DFT results

When rhombohedral SiAs2Te4 (R-3m, no. 166) is calculated with r2SCAN+rVV10, the imaginary dielectric function ε_2 (interband only) at 0.5 eV is 68, the imaginary dielectric function ε_2 (interband only) at 0.75 eV is 85, the imaginary dielectric function ε_2 (interband only) at 1 eV is 113, the imaginary dielectric function ε_2 (interband only) at 1.25 eV is 97, the imaginary dielectric function ε_2 (interband only) at 1.5 eV is 55 and the imaginary dielectric function ε_2 (interband only) at 2 eV is 53.

We ran r2SCAN on orthorhombic Mg3CuSn (Pmma, no. 51) and found that its imaginary dielectric function ε_2 (interband only) at 0.5 eV is 87, its imaginary dielectric function ε_2 (interband only) at 0.75 eV is 56, its imaginary dielectric function ε_2 (interband only) at 1 eV is 42, its imaginary dielectric function ε_2 (interband only) at 1.25 eV is 28, its imaginary dielectric function ε_2 (interband only) at 1.5 eV is 39 and its imaginary dielectric function ε_2 (interband only) at 2 eV is 24.

When rhombohedral Zr3NbTe8 (R-3m, no. 166) is calculated with r2SCAN+rVV10, the imaginary dielectric function ε_2 (interband only) at 3 eV is 6.1 and the imaginary dielectric function ε_2 (interband only) at 5 eV is 9.2.

We ran r2SCAN on Hf2Ir3Al9 (Cmcm) and found that its imaginary dielectric function ε_2 (interband only) at 3 eV is 21 and its imaginary dielectric function ε_2 (interband only) at 5 eV is 11.

When Mg3Ga4 (Immm) is calculated with r2SCAN, the imaginary dielectric function ε_2 (interband only) at 3 eV is 8.9 and the imaginary dielectric function ε_2 (interband only) at 5 eV is 2.1.

We ran r2SCAN on tetragonal Ni2RuInC (P4/mmm, no. 123) and found that its imaginary dielectric function ε_2 (interband only) at 0.5 eV is 15, its imaginary dielectric function ε_2 (interband only) at 0.75 eV is 21, its imaginary dielectric function ε_2 (interband only) at 1 eV is 21, its imaginary dielectric function ε_2 (interband only) at 1.25 eV is 31, its imaginary dielectric function ε_2 (interband only) at 1.5 eV is 24 and its imaginary dielectric function ε_2 (interband only) at 2 eV is 17.

When monoclinic PdZn (C2/m, no. 12) is calculated with r2SCAN, the imaginary dielectric function ε_2 (interband only) at 0.5 eV is 27, the imaginary dielectric function ε_2 (interband only) at 0.75 eV is 20, the imaginary dielectric function ε_2 (interband only) at 1 eV is 20, the imaginary dielectric function ε_2 (interband only) at 1.25 eV is 21, the imaginary dielectric function ε_2 (interband only) at 1.5 eV is 15 and the imaginary dielectric function ε_2 (interband only) at 2 eV is 12.

When trigonal BaIn2Ge2 (P-3m1, no. 164) is calculated with r2SCAN, the imaginary dielectric function ε_2 (interband only) at 0.5 eV is 7.9, the imaginary dielectric function ε_2 (interband only) at 0.75 eV is 3.3, the imaginary dielectric function ε_2 (interband only) at 1 eV is 3.8, the imaginary dielectric function ε_2 (interband only) at 1.25 eV is 16, the imaginary dielectric function ε_2 (interband only) at 1.5 eV is 24 and the imaginary dielectric function ε_2 (interband only) at 2 eV is 17.